Crystal	Symmetry	System	Theory	Longest O–X distance (X = first-shell neighbor) [Å]	out-of-plane strain normal to (010) [%]
K2Cd2OSe2	C2/m, #12	under biaxial strain of +3% in the (010) plane	HSE06	2.133	-1.255
ordered Hf0.25Zr0.5Ti0.25O2	C222, #21	under biaxial strain of -3% in the (010) plane	PBEsol	2.203	4.347